Simulation summary

YPd2Zn in Pmmn | r²SCAN | CIE L*: 74 | color coordinate a*: 1 | CIE b*: 1 | chroma C*: 2
FePt₂Ni intermetallic in #47 | PBEsol+DMFT | largest lasting magnetic moment of any d shell in the paramagnetic regime: 2.593 μB | largest instantaneous d-shell moment m_inst: 2.824 μB
MnNiV₂O₇ (manganese nickel vanadium oxide) in #5, -1.5% uniaxial deformation along [001] | MACE-MPA-0 (machine-learned potential) (remark: not the ground state) | atomic volume: 13 Å^3/atom
SrCaGa₄O₈ (strontium calcium gallium oxide) in #44, absolute temperature 300 K | r²SCAN | cubic-to-harmonic force ratio in percent at classical thermal displacements: 17 | 4ph percentage of the scattering rate of heat-carrying modes: 21 | wave-like tunneling share of κL in percent: 33